Computed values

When As3Ga7N3Sb (R3) is calculated with DFT (PBEsol), the energy of mixing ΔE_mix (reference states: Ga7N3As4 and Ga7N3Sb4, both in space group R3) is 14.59 meV per atom.